Simulation summary

DFT-r2SCAN run on Li2ZnSiS2Te2 (#5) finished: cell volume V (Z = 2) = 374.7 Å³
r²SCAN+rVV10 run on thallium praseodymium telluride TlPrTe2 (#166) finished: conventional cell volume (hexagonal axes) = 436.2 Å³, number of formula units Z = 3
DFT-PBE run on Sr3EuS4 (Pm-3m) finished: volume of the unit cell = 217.8 Å³, number of atoms in the cell = 8
DFT-PBE run on AlN (F-43m) finished: cell volume V (8 atoms) = 85.32 Å³
r²SCAN+U run on K5V10O4F17 (#65) finished: unit cell volume = 956.9 Å³, number of atoms in the cell = 72
r²SCAN+U run on cobalt manganese fluoride CoMnF6 (#2) finished: unit-cell volume = 94.08 Å³, number of atoms in the cell = 8
PET-MAD-S 1.6 (machine-learned potential) run on BC8 Si finished: unit cell volume (16 atoms) = 293.7 Å³, volume per atom = 18.36 Å³
SCAN run on InScMo2O8 (P-3m1) finished: cell volume V (Z = 1) = 211.8 Å³